DFT results

TaS2(0001) deposited on Hf(0001) | r2SCAN+rVV10 | work of separation 3.39 J/m² | minimum atom–atom distance between film and substrate 2.51 Å | contact potential difference Φ(TaS2) − Φ(Hf) 1.49 eV
BrCl3PdTl2 in #38, +1.6% uniaxial strain along [001] | hybrid DFT (HSE06) | calculated direct gap Eg,dir 2.628 eV